| compound | symmetry | method | result |
|---|---|---|---|
| Cd5Be2STe6 | Cm | DFT (r2SCAN) | unit cell volume (28 atoms) 831.2 Å³; volume per atom 29.69 Å³ |
| cubic Li2S | - | PBEsol+D3 | unit cell volume (Z = 4) 178.1 Å³ |
| Ga4SnSe7 | Pc | hybrid DFT (HSE06) | unit cell volume (Z = 2) 659.0 Å³ |
| LaSc3 | P-6m2 | SevenNet-l3i5 (machine-learned potential) | cell volume V (Z = 1) 108.8 Å³; volume per atom 27.21 Å³ |